At the r2SCAN level, LuCuO₂ in P6₃/mmc ((101̄0) biaxial strain, ε = -0.5%) shows a lowest zone-center optical phonon frequency (negative if imaginary) of 27.13 cm^-1, a mean electronic dielectric constant ε∞ of 4.812 and a static refractive index n(0) averaged over directions of 2.194. According to GAM, SnC in P4₂/mnm has a lowest zone-center optical phonon frequency (negative if imaginary) of 75.81 cm^-1. According to MACE-MPA-0 (machine-learned potential), Nb₂AsP in R3m has a lowest zone-center optical phonon frequency (negative if imaginary) of 126.9 cm^-1. At the PET-OMat-S (machine-learned potential) level, Au₄Ga₃Sb in I4/mmm shows a lowest zone-center optical phonon frequency (negative if imaginary) of -40.71 cm^-1. According to PBEsol, CSi₁₁ in P4̄m2 has a lowest zone-center optical phonon frequency (negative if imaginary) of 90.56 cm^-1, a mean κ_lat (T = 300 K) of 30.31 W/(m K), a 300 K lattice thermal conductivity (LTC) transverse to the c axis of 32.26 W/(m K), a c-axis phonon thermal conductivity κph at room temperature of 26.40 W/(m K) and an average κL at room temperature (isotopically pure) of 31.02 W/(m K). At the LDA level, F in P63/m (at 2 GPa) shows a lowest zone-center optical phonon frequency (negative if imaginary) of -141.4 cm^-1. According to GFN1-xTB (tight binding), InAs in Pa-3 has a lowest zone-center optical phonon frequency (negative if imaginary) of -26.44 cm^-1. According to HSE06+D3(BJ), SeO₂ in C2/c (remark: doubtful: it relaxed to a cell whose proportions differ from the given one's by over 8%) has a lowest zone-center optical phonon frequency (negative if imaginary) of 122.9 cm^-1. According to PET-OMat-S (machine-learned potential), Cd₂Zn₂STe₃ in Pm (at the lattice parameters of Hg₂Zn₂STe₃) has a lowest zone-center optical phonon frequency (negative if imaginary) of 22.39 cm^-1. According to PET-OMat-S (machine-learned potential), CaTiCu₂Ge in I4̄m2 has a lowest zone-center optical phonon frequency (negative if imaginary) of 120.1 cm^-1. At the PBEsol level, hexagonal WSi2 in P6222 (-0.8% uniaxial strain along [11-20]) shows a lowest zone-center optical phonon frequency (negative if imaginary) of 155.0 cm^-1. At the LDA level, SrSn3S4 in R-3m shows a lowest zone-center optical phonon frequency (negative if imaginary) of 53.51 cm^-1. At the HSE06 level, Al₃Co₂ in P3̄m1 shows a lowest zone-center optical phonon frequency (negative if imaginary) of 215.3 cm^-1. According to r2SCAN+D3(BJ), TlSiS₃ in P3̄1m ((0001) biaxial strain, ε = +0.5%) has a lowest zone-center optical phonon frequency (negative if imaginary) of 28.66 cm^-1. At the PBEsol level, ScIr₂Ga in Fm3̄m shows a lowest zone-center optical phonon frequency (negative if imaginary) of 155.7 cm^-1. At the PBEsol level, Pb₃Ge₅ in Amm2 ((010) biaxial strain, ε = +0.75%) shows a lowest zone-center optical phonon frequency (negative if imaginary) of 18.91 cm^-1.